1. Ca₂SSe (P-4m2): r2SCAN meta-GGA average volume per atom 33.2 Å³/atom
2. Y₃InO₆ (R-3): r2SCAN+SOC valence-band spin splitting 0.00 meV, valence-band linear Rashba/Dresselhaus spin-splitting coefficient 0.00 eV Å, spin splitting of the conduction band 0.00 meV, linear spin-splitting coefficient of the conduction band 0.00 eV Å
3. RbSn₂Br₅ (I4/mcm), vacant Sn site (Va_Sn): r2SCAN+rVV10 with HSE06 band edges (remark: further charges may be stable) number of unpaired spins in charge state 0 0.00, number of unpaired spins in charge state -1 1, number of unpaired spins in charge state -2 0.00
4. Ni₉IrGa₂ (P4/mmm): r2SCAN meta-GGA average volume per atom 11.3 Å³/atom
5. SrBe₂Si₂O₇ (Pmn2₁): G₀W₀@r2SCAN (with r2SCAN's spin-orbit coupling added) theoretical spin-orbit-corrected G0W0 minimum direct gap 9.29 eV, smallest vertical gap minus band gap by single-shot GW including spin-orbit effects 0.40 eV
6. HfZr₆Rh₂ (C2/m): r2SCAN meta-GGA bulk elastic modulus 117 GPa
7. Am(NO3)(SO4)·3H2O (P21/m): r2SCAN+rVV10 spontaneous magnetization 0.37 T
8. SrPt₄As₆ (C2/c): strained cells' stresses (r2SCAN) longitudinal modulus CL as entered in AMSET 208 GPa
9. Ta₆Bi₂P (P-62m): DFT (PBEsol) reflectivity R(λ = 589 nm) 63.20 %, n at 589 nm 3.232, 589 nm extinction coefficient 4.150, n at 193 nm 1.839, 193 nm extinction coefficient 2.454
10. Sc3InN4 (I4/mmm): PBEsol on HSE06 bands+SOC basal-plane hole mobility at room temperature 227.1 cm²/(V s), μh,c (300 K) 1.434 cm²/(V s), μh along the stress axis at room temperature 1.434 cm²/(V s), average hole mobility perpendicular to the stress at room temperature 227.1 cm²/(V s)
11. ScInCrF₆ (C2): r2SCAN+U energy above hull (E_hull) 119 meV per atom, volumetric mass density 3.40 g cm⁻³
12. amorphous As₅Se₆₃Te₃₂: r2SCAN+rVV10 (remark: a learned potential made the glass; this method failed its lab check; its conductivities tend to be low) harmonic (Allen-Feldman) thermal conductivity at 100 K 0.133 W m⁻¹ K⁻¹, harmonic (Allen-Feldman) thermal conductivity at 150 K 0.138 W m⁻¹ K⁻¹, harmonic (Allen-Feldman) thermal conductivity at 200 K 0.140 W m⁻¹ K⁻¹, harmonic (Allen-Feldman) thermal conductivity at 250 K 0.141 W m⁻¹ K⁻¹, harmonic (Allen-Feldman) thermal conductivity at 400 K 0.142 W m⁻¹ K⁻¹, harmonic (Allen-Feldman) thermal conductivity at 500 K 0.142 W m⁻¹ K⁻¹